Q: What does r2SCAN give for Sc2Co2Si2C in C2/m?
A: The B0 is 156 GPa.

Q: What does r2SCAN give for Cu2MgAlSe4 in I-42m?
A: The absolute value of eQV_zz/h at the magnesium nucleus is 1.50 MHz, the maximum magnesium nuclear quadrupole resonance (NQR) frequency is 0.451 MHz, the Al-site Vzz is -0.40 ×10²¹ V/m², the EFG asymmetry (Al) is 0.00, the absolute value of eQV_zz/h at the aluminum nucleus is 1.42 MHz and the maximum aluminum nuclear quadrupole resonance (NQR) frequency is 0.427 MHz.

Q: What does DD-r2SCANH with spin-orbit coupling give for Na3AlAs2 in Ibam?
A: The energy by which the lowest direct gap exceeds the band gap with the DD-r2SCANH functional is 0.07 eV.

Q: What does PET-OMAD-S (machine-learned potential) give for Nb2AuC in R3m?
A: The minimum optical phonon frequency ω_min at the Γ point (imaginary modes negative) is 88.74 1/cm.

Q: What does r2SCAN give for Ca2GaSn2 in C2/m?
A: The N(EF) including spin-orbit coupling is 0.35 per eV per atom.

Q: What does r2SCAN shifted to the HSE06 gap give for Pm(OH)3 in P63/m (remark: 4f levels left out)?
A: The energy at which direct absorption first reaches 1 per micrometre is 5.49 eV, the theoretical absorption threshold measured from the band-gap energy is 0.06 eV, the energy at which direct absorption first reaches 10 per micrometre is 6.53 eV, the α_direct at λ = 589 nm is 0.00 per μm and the ideal solar conversion efficiency of a 0.5 micron thick PV cell without phonon-assisted absorption is 0.0 %.

Q: What does PBEsol give for CaY2Cu in P4/mmm?
A: The minimum optical phonon frequency ω_min at the Γ point (imaginary modes negative) is 82.20 1/cm, the phonon-limited basal-plane resistivity at 300 K is 80.57 μΩ-cm, the c-axis resistivity due to electron-phonon scattering at 300 K is 88.47 μΩ-cm, the dimensionless electron–phonon coupling λel-ph is 0.518 and the electronic mean free path ℓ at 300 K is 2.581 nm.

Task: estimate the HSE06 result for La2ZnZrO6 in R-3.
Answer: ε∞ 4.39, RI 2.09, optical anisotropy Δn 0.102, sub-gap reflectivity R 0.125 and high-frequency polarizability α∞ 16.8 Å³ per formula unit